Simulation summary

PBEsol predicts that Mn₂YSi₂ [I4/mmm] (remark: other calculations of this phase find no net moment) has a magnetic moment per formula unit of 3.38 μB. r2SCAN predicts that Co₄FeMgO₈ [I-4m2] (remark: another spin order may be lower) has a total magnetic moment of 4.00 μB/formula unit. r2SCAN predicts that Nb₂CuPS₂ [P-6m2] has a total spin moment of 0.00 μB per formula unit. r2SCAN-L gives FePt6Ni [P4/mmm] a net moment per formula unit of 5.25 μB. r2SCAN predicts that cubic BaF₂ [Fm-3m] has a total spin moment per formula unit of 0.00 μB. PBE+U gives ReGdB₄ [Pbam] (remark: other calculations of this phase find no net moment) a net magnetic moment of 7.01 μB/formula unit. PBE+U gives Sb₂Co₂Al₂O₉ [Pbam] a net magnetic moment of 0.00 μB per formula unit. r2SCAN gives Sn₃Ge₅S₁₂ [P2₁] a magnetic moment of 0.00 μB per formula unit. r2SCAN+U+rVV10 predicts that CrGa₂O₅ [P2/m] (remark: the magnetic order is undecided) has a magnetic moment of 2.0 μB per formula unit. HSE06 predicts that spinel Rh₂MgO₄ has a magnetic moment per formula unit of 0.00 μB. r2SCAN predicts that CdPd₅P [P4/mmm] has a net magnetic moment of 0.00 μB/formula unit. r2SCAN+D3(BJ) predicts that TiMo₂HfO₈ [P2/m] (remark: another spin order may be lower) has a total magnetic moment per formula unit of 4.00 μB. r2SCAN+rVV10 predicts that TlTh₃C [Pm-3m] has a total spin moment per formula unit of 0.00 μB. r2SCAN gives CrAuO₂ [R-3m] a total magnetic moment of 0.00 μB per formula unit. r2SCAN predicts that beta-KSiH₃ [Pnma] has a net moment per formula unit of 0.00 μB. PBEsol predicts that ZrMnF₆ [R-3] (remark: other calculations of this phase find no net moment) has a magnetic moment of 5.00 μB/formula unit. r2SCAN+U predicts that Fe₂RbF₆ [Imm2] has a net moment of 1.00 μB/formula unit. r2SCAN predicts that Ga₄PdCo₂Ir [C2] (remark: another spin order may be lower) has a total magnetic moment per formula unit of 2.36 μB. r2SCAN+rVV10 predicts that CrAt3 [R-3] has a net magnetic moment per formula unit of 3.0 μB. PBE predicts that α-ErLiO₂ (remark: 4f moments left out) has a net magnetic moment of 0.00 μB per formula unit. r2SCAN predicts that Ca₂Li₃PN₄ [P2₁] has a total spin moment per formula unit of 0.00 μB. r2SCAN+rVV10 gives Ge₂As₂Te [Cc] a net moment of 0.00 μB/formula unit. HSE06 predicts that Ir₂TbGe₂ [P4/nmm] (remark: another spin order may be lower) has a total spin moment per formula unit of 6.18 μB. HSEsol gives fayalite (Fe₂SiO₄) (remark: in its own antiferromagnetic order) a magnetic moment of 0.00 μB per formula unit. PBEsol predicts that MnNa₂I₅Br [I4mm] (remark: another spin order may be lower) has a total magnetic moment of 3.07 μB per formula unit. PBEsol gives Co₃Sc₂Ge₅ [Cmc2₁] a total magnetic moment of 0.00 μB per formula unit. r2SCAN+rVV10 gives Y₂GeTe₄ [P4/mmm] a net magnetic moment per formula unit of 0.00 μB. r2SCAN0 predicts that TiBr₂ [P-3m1] (remark: in its own antiferromagnetic order) has a net moment per formula unit of 0.00 μB. M06-SX predicts that EuSi2 [P6/mmm] (remark: not the ground state) has a magnetic moment of 6.98 μB/formula unit. HSE06 predicts that KOH [P2₁/c] has a total spin moment per formula unit of 0.00 μB. PBEsol predicts that PtCrSe₄ [P-3m1] (remark: another spin order may be lower) has a magnetic moment per formula unit of 2.41 μB. r2SCAN+U predicts that La4Cu4O9 [Pm] has a net magnetic moment of 0.00 μB/formula unit.